{"formula": "Ba₂MnO₂P₂Zn₂", "sg": "I4/mmm, tetragonal", "xc": "HSE06 hybrid DFT", "net magnetization [μ_B/atom]": 0.55}
{"formula": "Fe3C", "sg": "R-3c", "xc": "r2SCAN meta-GGA", "net magnetization [μ_B/atom]": 1.74, "experimental value": "Fe3C (cementite, Pnma): saturation moment per atom 1.2 μB (291 K, average per Fe atom at 18 C)"}
{"formula": "MnIr2Al4", "sg": "R-3m", "xc": "r2SCAN meta-GGA", "net magnetization [μ_B/atom]": 0.48}
{"formula": "Fe₄GaTa₃", "sg": "R3̄m, rhombohedral", "xc": "r2SCAN meta-GGA", "net magnetization [μ_B/atom]": 0.00}
{"formula": "V2Ni5Ir", "sg": "Pbam", "xc": "r2SCAN meta-GGA", "net magnetization [μ_B/atom]": 0.00}
{"formula": "Ba₅O₁₄V₅", "sg": "C2/m, monoclinic", "xc": "r2SCAN+U", "net magnetization [μ_B/atom]": 0.29}
{"formula": "NiTiV", "sg": "P4/nmm, tetragonal", "xc": "r2SCAN meta-GGA", "net magnetization [μ_B/atom]": 0.00}
{"formula": "Sc4NiZn", "sg": "F-43m", "xc": "r2SCAN meta-GGA", "net magnetization [μ_B/atom]": 0.17}